Computed values

Calculations on Ge2SnS2Se in Imm2 with LDA yield a unit cell volume of 254.0 Å³, a number of atoms in the cell of 12 and a volume per atom of 21.16 Å³.
Calculations on trigonal As2CrHf in P-3m1 with r²SCAN yield a volume of the conventional unit cell of 73.94 Å³ and a number of atoms in the cell of 4.